Computed values

When K2NiF4-type SnBa<sub>2</sub>O<sub>4</sub> is calculated with r²SCAN, the incompressibility is 110 GPa.

When holes in Sr2MgH6 [P-3m1] is calculated with HSE06+SOC, the maximum PF/τ at room temperature is 21 ×10¹⁰ W/(m K² s), the maximum PF/τ at 600 K is 40 ×10¹⁰ W/(m K² s) and the maximum PF/τ at 900 K is 58 ×10¹⁰ W/(m K² s).

We ran r2SCAN with the coupling to phonons on CuS2 [Pa-3] and found that its electronic heat capacity coefficient γ<sub>el</sub> (r2SCAN functional) is 5.19 mJ/(mol K²).

When Pt<sub>6</sub>Ge<sub>2</sub>Si [P-62m, no. 189] is calculated with r²SCAN, the electronic density of states near the Fermi level (within about 0.2 eV) is 0.202 states/eV per atom.